DFT results

- MgIn4 (P4/mmm): DFT (r2SCAN) calculated bandgap 0.00 eV
- Zr₃Pd₄P₄ (Pm): DFT (r2SCAN) product of resistivity and electron mean free path along the least favourable axis 171 ×10⁻¹⁶ Ω m²
- SrScIn (P4/nmm): rev-vdW-DF2 electronic density of states near the Fermi level (within about 0.4 eV) 0.823 states/eV per atom
- huntite-type gadolinium iron borate: LAK spin moment at the Gd site 6.95 μ_B, spin moment at the Fe site 4.02 μ_B
- CuAuIn₂S₄ (Fmm2): DFT (r2SCAN) (remark: signs depend on the cell's orientation) lattice contribution to the linear electro-optic coefficient r42 -4.40 pm/V, lattice contribution to the linear electro-optic coefficient r33 -2.71 pm/V, lattice contribution to the linear electro-optic coefficient r51 1.55 pm/V, lattice contribution to the linear electro-optic coefficient r23 -1.82 pm/V, lattice contribution to the linear electro-optic coefficient r13 -0.43 pm/V
- V4MoAl (P4/mmm): DFT (PBEsol) lowest optical phonon frequency at Γ (imaginary shown as negative) 103.0 1/cm, basal-plane resistivity due to electron-phonon scattering at room temperature 26.18 μΩ·cm, 300 K lattice-scattering resistivity along c 42.51 μΩ·cm, EPC constant λ 0.419, mean free path le of conduction electrons at room temperature 4.432 nm
- La₂PtIn (Cmcm): DFT (r2SCAN) D(EF) with spin-orbit interaction 0.80 per eV per atom
- Hg₂Zn₄S₃Se₃ (P3m1), -1% uniaxial strain along [0001]: PET-OMAD-S (machine-learned potential) lowest optical phonon frequency at Γ (imaginary shown as negative) 20.68 1/cm